{"formula": "CaLaIrCu", "sg": "P3m1, No. 156", "xc": "vdW-DF-C09", "volume of the conventional unit cell [Å³]": 93.75, "number of formula units Z": 1}
{"formula": "B3Al3N5P", "sg": "P3m1, No. 156", "xc": "PET-OMat-S (machine-learned potential)", "volume of the unit cell [Å³]": 112.0, "number of formula units Z": 1}
{"formula": "Zn4MnTe4Se", "sg": "I-4", "xc": "r2SCAN+rVV10", "cell volume V (20 atoms) [Å³]": 549.0, "volume per atom [Å³]": 27.45}
{"formula": "RbLi2Bi", "sg": "Fm-3m", "xc": "LDA", "unit cell volume [Å³]": 393.6, "number of formula units Z": 4, "volume per atom [Å³]": 24.60}
{"formula": "Pt3Al", "sg": "Pmmn, No. 59", "xc": "r²SCAN", "unit-cell volume [Å³]": 119.2, "number of atoms in the cell": 8}
{"formula": "V6Mo", "sg": "C2/m", "xc": "r²SCAN", "cell volume V [Å³]": 190.0, "number of formula units Z": 2}
{"formula": "LaMg4Zn2", "sg": "Cmmm, No. 65", "xc": "r²SCAN", "conventional cell volume (14 atoms) [Å³]": 318.4}
{"formula": "VCoAs", "sg": "Pnma, No. 62", "xc": "r²SCAN", "cell volume V (12 atoms) [Å³]": 154.4, "volume per atom [Å³]": 12.87}
{"formula": "zirconium dioxide", "sg": "Pbcn, No. 60", "xc": "GGA-PBEsol", "volume of the unit cell (12 atoms) [Å³]": 146.8}
{"formula": "Pb5Hg3S4Se4", "sg": "R3m, No. 160", "xc": "r²SCAN", "unit cell volume (hexagonal axes, 48 atoms) [Å³]": 1599}
{"formula": "AgZn2GaTe4", "sg": "I-42m, No. 121", "xc": "r2SCAN0", "cell volume (16 atoms) [Å³]": 470.4}
{"formula": "V9Se8", "sg": "P1", "xc": "GGA-PBEsol", "unit cell volume [Å³]": 274.6, "number of formula units Z": 1, "volume per atom [Å³]": 16.15}
{"formula": "Sb2SeTe2", "sg": "P-1, No. 2", "xc": "HSE06+D3", "conventional cell volume (Z = 3) [Å³]": 458.3}
{"formula": "cadmium hafnate", "sg": "R3c, No. 161", "xc": "GGA-PBE", "volume of the conventional unit cell (hexagonal axes, Z = 6) [Å³]": 391.4, "volume per atom [Å³]": 13.05}
{"formula": "PbVO3Cl", "sg": "Pnma, No. 62", "xc": "r²SCAN", "cell volume V [Å³]": 386.4, "number of atoms in the cell": 24, "volume per atom [Å³]": 16.10}
{"formula": "Sn6S2SeTe3", "sg": "C2/m, No. 12", "xc": "GGA-PBEsol", "unit-cell volume (Z = 2) [Å³]": 662.9, "volume per atom [Å³]": 27.62}
{"formula": "YSc2In2N5", "sg": "I4mm, No. 107", "xc": "PET-OMat-S (machine-learned potential)", "unit cell volume [Å³]": 257.0, "number of atoms in the cell": 20, "volume per atom [Å³]": 12.85}
{"formula": "CoBe2", "sg": "Cmcm, No. 63", "xc": "r²SCAN", "unit-cell volume (Z = 4) [Å³]": 99.12}
{"formula": "ThGa2", "sg": "I41/amd, No. 141", "xc": "GGA-PBEsol", "unit-cell volume (12 atoms) [Å³]": 258.7, "volume per atom [Å³]": 21.56}
{"formula": "MoAg4", "sg": "I4/m, No. 87", "xc": "GGA-PBEsol", "unit cell volume (Z = 2) [Å³]": 165.2}
{"formula": "Cs2Sr(O2)2", "sg": "I-42d", "xc": "r²SCAN", "cell volume [Å³]": 573.4, "number of formula units Z": 4, "volume per atom [Å³]": 20.48}
{"formula": "Fe2MnGe", "sg": "P4/mmm, No. 123", "xc": "r²SCAN", "unit cell volume (Z = 1) [Å³]": 49.12}
{"formula": "RuPtO4", "sg": "Cmmm, No. 65", "xc": "r2SCAN-L", "volume of the conventional unit cell (12 atoms) [Å³]": 130.5}
{"formula": "HfMoSi", "sg": "P3m1, No. 156", "xc": "GGA-PBEsol", "cell volume [Å³]": 52.16, "number of atoms in the cell": 3}
{"formula": "Ba3Ca", "sg": "Fm-3m", "xc": "WC", "cell volume [Å³]": 791.5, "number of formula units Z": 4, "volume per atom [Å³]": 49.47}
{"formula": "CaMgGa3", "sg": "I-4m2", "xc": "MACE-MPA-0 (machine-learned potential)", "cell volume (Z = 2) [Å³]": 213.5}
{"formula": "zinc nitride", "sg": "C2/m, No. 12", "xc": "GGA-PBEsol", "volume of the conventional unit cell [Å³]": 325.5, "number of formula units Z": 6, "volume per atom [Å³]": 10.85}
{"formula": "Ca2CuSbO4", "sg": "P4/mmm, No. 123", "xc": "GGA-PBE", "volume of the unit cell [Å³]": 111.7, "number of formula units Z": 1}
{"formula": "HfZr3P4", "sg": "P-6m2, No. 187", "xc": "PET-OMAD-S (machine-learned potential)", "volume of the unit cell (16 atoms) [Å³]": 287.5, "volume per atom [Å³]": 17.97}
{"formula": "NiTeSe", "sg": "P3m1, No. 156", "xc": "r2SCAN+rVV10", "conventional cell volume [Å³]": 60.45, "number of atoms in the cell": 3}
{"formula": "LiMgCo2P2", "sg": "P-3m1, No. 164", "xc": "GGA-PBE", "cell volume [Å³]": 76.80, "number of formula units Z": 1}
{"formula": "RhAs3", "sg": "Im-3", "xc": "r2SCAN+D3", "conventional cell volume (Z = 8) [Å³]": 605.1, "volume per atom [Å³]": 18.91}